Calculated properties

Within r2SCAN with HSE06 band edges, N<sub>S</sub> in tetragonal SiS<sub>2</sub> [No. 122] is found to have a photoluminescence linewidth at room temperature for recombination of a conduction-band electron with the defect in charge state 0 of 0.49 eV.
GaO [Aea2] was studied in DD-r2SCANH with spin-orbit coupling, where its calculated energy gap equals 3.99 eV.